DFT results

compound & symmetry & case & functional & remark & result & experiment \\
\hline
tetragonal SnCd$_{2}$SiAs$_{4}$ & I$\bar{4}$ & $\mathrm{P_{Si}}$ & hybrid DFT (HSE06) & - & ε(+/0) − E$_{v}$ 0.91 eV; E$_{c}$ − ε(+/0) 0.00 eV & - \\
triclinic Ti$_{3}$Sc$_{4}$O$_{12}$ & P$\bar{1}$ & - & DFT (r2SCAN) & - & mean Bader effective charge Q$_{B}$ of Sc 2.11 e; mean Bader effective charge Q$_{B}$ of Ti 2.34 e; mean Bader effective charge Q$_{B}$ of O -1.29 e & - \\
L12 AuCu$_{3}$ & - & - & rVV10 & - & C$_{33}$ 169 GPa; C$_{44}$ 61.8 GPa; C$_{66}$ 61.8 GPa & C44 = 66.3 GPa (fcc, single crystal, ordered) \\
triclinic K$_{3}$Gd(C$_{2}$O$_{4}$)$_{3}$·3H$_{2}$O & P$\bar{1}$ & - & r2SCAN+rVV10 & - & density of states effective mass for electrons 11 mₑ; effective density of states at the conduction band edge at 300 K 9e+20 cm^-3; energy offset of the next same-spin conduction band 0.32 eV; energy distance to the bottom of the conduction band of opposite spin 0.01 eV; m$_{h}$ 24 mₑ; hole density-of-states effective mass 10 mₑ & - \\
monoclinic gallium sesquitelluride & Cc & $\mathrm{V_{Te}}$, 4a position with (x, y, z) = (0.13, 0.42, 0.36) & r2SCAN+rVV10 with HSE06 band edges & - & number of unpaired spins in charge state 0 0.00; number of unpaired spins in charge state -1 1; number of unpaired spins in charge state -2 0.00 & - \\
orthorhombic IrRhRuV & Pmmm & - & DFT (r2SCAN) & - & main component V$_{zz}$ of the EFG tensor at V -0.57 ×10²¹ V/m²; η$_{Q}$(V) 0.15; V NQCC (absolute value) 0.716 MHz; maximum vanadium nuclear quadrupole resonance (NQR) frequency 0.153 MHz; η$_{Q}$(Ru) 0.98 & - \\
Ba5B4O10F2 & C2/c & - & r2SCAN + SOC & - & energy separation of the spin-split valence bands 0.00 meV; α (VB spin splitting) 0.00 eV Å; CB spin splitting 0.00 meV; conduction band spin splitting parameter α$_{c}$ 0.00 eV Å & - \\
orthorhombic VI$_{2}$Br & Amm2 & - & r2SCAN+U+rVV10 & - & electron effective mass along the b axis 5.2 mₑ; electron effective mass along c 9.2 mₑ; electron effective mass along a 44 mₑ & - \\
trigonal PdSrTeO$_{6}$ & P312 & electron carriers & r2SCAN + SOC & - & thermopower at 300 K for a doping level of 1e+18 cm⁻³ -692 μV K⁻¹; thermopower at 300 K for a doping level of 1e+19 cm⁻³ -494 μV K⁻¹; thermopower at 300 K for a doping level of 1e+20 cm⁻³ -300 μV K⁻¹; thermopower at 300 K for a doping level of 1e+21 cm⁻³ -130 μV K⁻¹ & - \\
Mn$_{0.367}$Ga$_{0.633}$Sb & F$\bar{4}$3m & configurationally random alloy & r2SCAN+rVV10 & - & average magnitude of the local Mn spin moment (atomic spheres) 4.06 μ_B; average magnitude of the local Sb spin moment (atomic spheres) 0.09 μ_B & - \\
orthorhombic FeCu$_{3}$Se$_{4}$ & Pmn2$_{1}$ & - & DFT (r2SCAN) & - & stiffness coefficient c$_{44}$ 16.6 GPa; stiffness coefficient c$_{55}$ 15.9 GPa; stiffness coefficient c$_{66}$ 14.5 GPa & - \\
monoclinic Ti$_{4}$ScP$_{5}$ & C2/c & - & r2SCAN+rVV10 & - & mass density 4.06 g cm⁻³; energy relative to the most stable decomposition products 37 meV/atom; E$_{coh}$ per atom 5.53 eV/atom; DOS at the Fermi level 0.39 per eV per atom & - \\
CaPdGe & P-6m2 & - & hybrid DFT (HSE06) & - & calculated band gap E$_{g}$ 0.00 eV & - \\
tetragonal Ru$_{3}$NbTaW & P4mm & - & MACE-MPA-0 (machine-learned potential) & - & heat of formation -0.13 eV/atom & - \\
orthorhombic WLa$_{2}$N$_{3}$ & Immm & - & DFT (r2SCAN) & - & mean Bader effective charge Q$_{B}$ of La 1.78 e; mean Bader effective charge Q$_{B}$ of W 1.47 e; mean Bader effective charge Q$_{B}$ of N -1.68 e & - \\
Ba3EuPa2O9 & C2 & - & DFT (r2SCAN) & - & calculated minimum vertical gap between the valence and conduction bands 0.10 eV; bandgap calculated with spin–orbit coupling (SOC) 0.00 eV & - \\
Y5Rh2In & I4/mcm & - & DFT (r2SCAN) & - & Y 4d electron count per atom (filled states) 1.9; occupied Y 4d band centre relative to E$_{F}$ -1.91 eV; Rh 4d electron count per atom (filled states) 8.4; occupied Rh 4d band centre relative to E$_{F}$ -2.59 eV; In 5s electron count per atom (filled states) 1.2; occupied In 5s band centre relative to E$_{F}$ -5.79 eV & - \\
monoclinic HgLiRbBr$_{4}$ & P2$_{1}$/m & - & hybrid DFT (HSE06) & - & calculated minimum vertical gap between the valence and conduction bands 3.30 eV; bandgap calculated with spin–orbit coupling (SOC) 3.24 eV; calculated spin-orbit-corrected direct band-gap energy 3.24 eV & - \\
monoclinic TiHfCa$_{2}$O$_{6}$ & P2$_{1}$/c & - & DFT (r2SCAN) & - & maximum phonon frequency 802 1/cm; mean phonon frequency 335 1/cm; Θ$_{D}$ from the first moment of the phonon DOS 643 K; largest phonon band gap 184 1/cm; E$_{ZPE}$ 62.3 meV/atom; specific heat at constant volume at 298 K 0.490 J/(g K) & - \\
K2LiVBr6 & C2/m & - & r2SCAN+U+rVV10 & - & calculated band gap E$_{g}$ 1.49 eV & - \\
Al2VBr8 & C2/m & - & hybrid DFT (HSE06) & - & calculated band gap E$_{g}$ 4.13 eV & - \\
WC(10$\bar{1}$1) (P$\bar{6}$m2)/MgO$_{2}$H$_{2}$(0001) (P$\bar{3}$m1) stack & - & - & r2SCAN+rVV10 with HSE06 band edges & this method failed a lab check: a barrier's change between two metals on one substrate & n-type Schottky barrier height 1.83 eV; p-type Schottky barrier height 4.72 eV & - \\
Cs3PS4 & I-43m & - & PET-MAD-S 1.6+D3(BJ) (machine-learned potential) & - & lowest zone-centre optic mode frequency (negative when imaginary) 33.50 1/cm & - \\
monoclinic MnPb$_{2}$NaBr$_{8}$ & P2/m & - & hybrid DFT (HSE06) & - & calculated band gap E$_{g}$ 0.00 eV & - \\